[r²SCAN] vanadium carbide (V4C3) (C2/m): cell volume V = 138.7 Å³, number of formula units Z = 2, volume per atom = 9.909 Å³
[r²SCAN] KCa2W2ReO12 (C2/c): unit-cell volume (72 atoms) = 1006 Å³